First-principles data

Formula & Symmetry & Case & Theory & Remark & Result \\
\hline
CaMnP2 & Pnma & - & r2SCAN meta-GGA & - & plasma frequency 0.96 eV; rms Fermi velocity 3.66 ×10⁵ m/s; resistivity times mean free path 290 ×10⁻¹⁶ Ω m²; lowest plasma frequency 0.20 eV; highest plasma frequency 1.48 eV; resistivity times mean free path along best axis 150 ×10⁻¹⁶ Ω m² \\
ZrGeO₄ (001) with a trigonal GeO₂ (101̄1) overlayer & - & - & r2SCAN+rVV10 with HSE06 band edges & - & valence offset (film less substrate) 0.16 eV \\
Al5P4As & Imm2 & at 8 GPa & HSE06 hybrid DFT & - & calculated band gap 1.9 eV \\
FrGdMo₂O₈ & P2/c & - & r2SCAN+U shifted to the HSE06 gap & - & onset of direct absorption at 1 per μm 5.33 eV; calculated onset above band gap 0.26 eV; onset of direct absorption at 10 per μm 5.51 eV; direct absorption at 589 nm 0.00 per μm; efficiency of an ideal solar cell 0.5 μm thick by direct absorption 0.0 % \\
SnVCl₆ & P3̄1c & - & r2SCAN+U+rVV10 & - & mean Bader basin volume (Sn) 12.8 Å³; mean Bader basin volume (V) 10.9 Å³; mean Bader basin volume (Cl) 29.2 Å³ \\
Sr₄CaMg₂ & R3̄m & - & r2SCAN meta-GGA & - & mean Bader charge (Sr) 0.87 e; mean Bader charge (Ca) 1.05 e; mean Bader charge (Mg) -2.26 e \\
a-Al₀.₈₅Hf₀.₁₅O₁.₅₇ & - & - & r2SCAN+rVV10 & a learned potential made the glass & density 4.47 g/cm³ \\
Hg₃Se₂Cl₂ & I2₁3 & Cr substituting for Hg (Cr_{Hg}), in the growth that favours it most & r2SCAN+rVV10 with HSE06 band edges & further charges may be stable & formation energy with Fermi level at valence band top (charge +2) -1.25 eV; formation energy with Fermi level at valence band top (charge +1) -1.44 eV \\